DFT results

[DFT (PBE)] Ti2AlC MAX phase (P63/mmc, no. 194): unit cell volume (Z = 2) = 111.9 Å³, volume per atom = 13.99 Å³
[MS-PBEl] NiAuCu2In8 (I4/mmm): unit cell volume = 505.7 Å³, number of formula units Z = 2
[DFT (LDA)] orthorhombic ZnSb (Pbca): unit-cell volume = 370.2 Å³, number of atoms in the cell = 16
[DFT (r2SCAN)] TiMnB (P-62m, no. 189): unit-cell volume = 97.74 Å³, number of formula units Z = 3